Calculated properties

Al₃W₂Ta₃ (space group P6₃/mcm) | DFT-PBE | volume of the unit cell 265.0 Å³ | number of formula units Z 2
cubic germanium monotelluride | DFT (LDA) | unit cell volume 204.1 Å³ | number of atoms in the cell 8 | volume per atom 25.51 Å³
MoVTa₂ (space group P4/mmm) | DFT-r2SCAN | volume of the unit cell (4 atoms) 65.76 Å³
Nb₃I₇Br (space group Cm) | r2SCAN+rVV10 | unit cell volume (Z = 2) 694.1 Å³
Cu₃K₂CsAs₂ (space group R-3m) | WC | conventional cell volume (hexagonal axes, Z = 3) 596.1 Å³
TiZrGe (space group I4/mmm) | DFT (LDA) | conventional cell volume (Z = 4) 204.8 Å³
Ni₂CoFe (space group Pmm2) | EAM (force field) | volume of the unit cell (Z = 2) 89.19 Å³
strontium hexafluorogermanate (SrGeF₆) (space group R-3m) | DFT-PBEsol | conventional cell volume (hexagonal axes) 299.9 Å³ | number of atoms in the cell 24
ZnVBaF₆ (space group P312) | DFT-r2SCAN | unit cell volume (Z = 1) 142.6 Å³
Al3InSe4 (space group Pm-3m) | DFT-HSE06 | unit cell volume 171.6 Å³ | number of formula units Z 1
Ce₂CN₂O₂ (space group P-3m1) | DFT-PBEsol | volume of the conventional unit cell 107.0 Å³ | number of atoms in the cell 7
Rh₅Ho₈C₁₂ (space group C2/m) | DFT-r2SCAN | unit-cell volume 713.5 Å³ | number of atoms in the cell 50 | volume per atom 14.27 Å³
Ni₂LaGe₂ (space group I4/mmm) | DFT (LDA) | unit cell volume 165.6 Å³ | number of atoms in the cell 10 | volume per atom 16.56 Å³
CaLi₄Sb₂ (space group R-3m) | DFT-HSE06 | volume of the conventional unit cell (hexagonal axes, 21 atoms) 455.5 Å³
Ga₃Sc (space group Fm-3m) | SevenNet-0 (machine-learned potential) | volume of the unit cell (16 atoms) 291.7 Å³ | volume per atom 18.23 Å³
ZnHgSTe (space group Pmm2) | DFT (LDA) | conventional cell volume 103.0 Å³ | number of formula units Z 1 | volume per atom 25.75 Å³